First-principles data

## BiNiSn (R-3m, No. 166)
r2SCAN+rVV10 results
colour parameter L*: 80
CIELAB red-green coordinate a*: -2
color parameter b*: 1
CIELAB chroma: 2

## Cu3O6S (P21, No. 4)
DFT-r2SCAN results
energy offset ΔE to the next same-spin valence band: 0.00 eV

## NbS8Ta2Ti (Pmm2, No. 25)
HSE06+D3(BJ) results
remark: doubtful: the cell isn't fully relaxed
calculated electronic band gap: 0.0 eV

## Cs3Au7 (Cmmm)
DFT-r2SCAN results
shear modulus of elasticity: 16 GPa
Young's modulus: 44 GPa